Calculated properties

We ran HSE06 on CoFeF$_6$ (P2$_1$/c) and found that its volume of the conventional unit cell (Z = 2) is 215.4 Å³ and its volume per atom is 13.46 Å³.

When NaAgS (P4/nmm) is calculated with PBEsol+D3(BJ), the volume of the conventional unit cell (6 atoms) is 108.9 Å³.

When HfPdSe$_4$ (P2/m) is calculated with rev-vdW-DF2, the volume of the conventional unit cell (Z = 1) is 140.4 Å³.

We ran PBEsol+D3 on Ba$_2$C$_3$ (Pnnm) and found that its volume of the conventional unit cell (Z = 2) is 224.4 Å³.